crystal & space group & functional & result \\
\hline
Pt2Fe5Mn & I4/mmm, No. 139 & GGA-PBEsol & conventional cell volume 201.2 Å³; number of atoms in the cell 16; volume per atom 12.58 Å³ \\
AlCuMo3Nb3 & Pmm2, No. 25 & PET-OMat-S (machine-learned potential) & conventional cell volume (Z = 1) 129.6 Å³; volume per atom 16.20 Å³ \\
CsCl-type ZnZr & - & MACE-MPA-0 (machine-learned potential) & conventional cell volume (Z = 1) 37.11 Å³; volume per atom 18.55 Å³ \\
silver selenide (Ag2Se) & R-3, No. 148 & r²SCAN & conventional cell volume (hexagonal axes, 54 atoms) 1205 Å³ \\
W4NbGe3Si7 & Cm, No. 8 & PET-OMat-S (machine-learned potential) & conventional cell volume 431.7 Å³; number of formula units Z 2 \\
Ga2InRh2La3 & Amm2, No. 38 & GGA-PBEsol & conventional cell volume 372.6 Å³; number of atoms in the cell 16 \\
RuPd2Ir3Si3 & Amm2 & r²SCAN & conventional cell volume 254.9 Å³; number of formula units Z 2 \\
Sr6CaSnB6O18 & R-3, No. 148 & r²SCAN & conventional cell volume (hexagonal axes) 1208 Å³; number of formula units Z 3 \\
FeScF6 & R-3 & r2SCAN+rVV10 & conventional cell volume (hexagonal axes, Z = 3) 310.9 Å³; volume per atom 12.95 Å³ \\
Pt3Bi5Se & P31m & r2SCAN+D4 & conventional cell volume 228.1 Å³; number of atoms in the cell 9; volume per atom 25.34 Å³ \\
sulfur dioxide (SO2) & Ima2, No. 46 & r²SCAN & conventional cell volume 533.5 Å³; number of formula units Z 8; volume per atom 22.23 Å³ \\
Al5NiPt2Co2 & Amm2, No. 38 & MACE-MPA-0 (machine-learned potential) & conventional cell volume (Z = 2) 259.2 Å³; volume per atom 12.96 Å³ \\
Th4N2Bi2SO & C222, No. 21 & LAK & conventional cell volume (20 atoms) 490.7 Å³; volume per atom 24.53 Å³ \\
tetragonal potassium azide & I4/mcm, No. 140 & HSE & conventional cell volume (Z = 4) 272.3 Å³; volume per atom 17.02 Å³ \\
Mg5ZnGa2 & P63/mmc & r²SCAN & conventional cell volume 324.3 Å³; number of atoms in the cell 16; volume per atom 20.27 Å³ \\
TiAlO3 & Pnma, No. 62 & r2SCAN+U & conventional cell volume 179.8 Å³; number of atoms in the cell 20 \\